DFT results

Tm2NiSn6 (space group Cmmm)
functional: r2SCAN
L* value: 81
color coordinate a*: 2
colour coordinate b*: 3
chroma C*: 4